hcp Ru (P63/mmc), Fe substituting for Ru, 1 in 36
functional: HSE
DOS within ~0.4 eV of E_F: 0.597 states/eV per atom
spin polarisation of the electronic states near the Fermi level: -0.10 %
net magnetic moment of the simulation cell (spin only): 2.024 μB
maximum spin magnetic moment on a single atom: 3.441 μB

SrLa5In6 (Immm), neutral La-on-In antisite (next to 6 In, 6 La and 2 Sr), 24-atom cell
functional: r²SCAN
DOS within ~0.4 eV of E_F: 0.759 states/eV per atom

orthorhombic CSi4 (Imm2), neutral silicon vacancy (site 5 of 5), supercell of 30 atoms
functional: HSE
DOS within ~0.4 eV of E_F: 0.078 states/eV per atom

trigonal AuCuInSn3 (P3m1), neutral copper vacancy (next to 2 In and 6 Sn), supercell of 36 atoms
functional: HSE
DOS within ~0.4 eV of E_F: 0.364 states/eV per atom

cubic nickel digermanide (Fm-3m)
functional: AM05
remark: doubtful
DOS within ~0.4 eV of E_F: 0.336 states/eV per atom

orthorhombic dicobalt germanide (Pnma)
functional: r²SCAN+rVV10
DOS within ~0.4 eV of E_F: 0.767 states/eV per atom
spin polarisation of the electronic states near the Fermi level: -44.22 %
maximum spin magnetic moment on a single atom: 1.200 μB

paramontroseite VO2 (Pnma), -0.8% biaxial strain in the (010) plane
functional: r²SCAN
DOS within ~0.4 eV of E_F: 0.411 states/eV per atom
spin polarisation of the electronic states near the Fermi level: 99.92 %
maximum spin magnetic moment on a single atom: 0.842 μB
strain energy per atom: 0.753 meV/atom
avg. in-plane stress (+ = tension): -1.420 GPa

rhombohedral AgAuPt2Sc4 (R-3m)
functional: HSE
DOS within ~0.4 eV of E_F: 0.499 states/eV per atom

monoclinic B2N2SSc8Se3 (C2/m), in the unit cell of Sc8C2N2Se3S
functional: GGA-PBEsol
DOS within ~0.4 eV of E_F: 0.243 states/eV per atom

monoclinic Mo3SSe7Sn (Pm)
functional: GFN1-xTB (tight binding)
remark: doubtful: it relaxed to a cell whose proportions differ from the given one's by over 8%
DOS within ~0.4 eV of E_F: 0.339 states/eV per atom

tetragonal HfMgZn2 (P4/mmm)
functional: GAM
DOS within ~0.4 eV of E_F: 0.391 states/eV per atom

rhombohedral O8SbTi3Zn2 (R-3m), -1% biaxial strain parallel to (10-10)
functional: r²SCAN+SOC
DOS within ~0.4 eV of E_F: 0.359 states/eV per atom